Compound; Symmetry; Functional; Isochoric specific heat at 298 K [J/(g K)]
CuAu-ordered copper indium disulfide; -; r²SCAN; 0.377
ZnCoAl4O8; F-43m; r²SCAN+U; 0.655
RbHSO4 (rubidium hydrogen sulphate); P21/c; r²SCAN; 0.583
La4NiCo3O12; P-1; r²SCAN+U; 0.409
LaGaSe2; Cm; r²SCAN+rVV10; 0.262
Ba2CrN3; P-1; r²SCAN; 0.322
YAgTeSe; Cmm2; r²SCAN+rVV10; 0.241
InBS2; R-3m; r²SCAN; 0.423
Cs2Au2TiTe4; C222; r²SCAN+rVV10; 0.179
BiMnSe2I; C2/m; r²SCAN+rVV10; 0.221
Cu2CdGeSe2S2; Fmm2; r²SCAN; 0.348
SrCuSbOSe2; P21/m; r²SCAN; 0.312